DFT results

crystal  symmetry  method  (1/ρ)(dρ/dT) at 300 K [% per K]  electrical resistivity at 77 K [μΩ·cm]  8 nm wire resistivity at 300 K along the best of three axes [μΩ·cm]  300 K current-weighted mean free path of conduction electrons [nm]  Drude momentum relaxation time at 300 K [fs]  κel at 300 K from the Wiedemann–Franz relation [W m-1 K-1]
Ga₃CuLa  #107  r²SCAN  0.35  3.6  40  9.7  11  37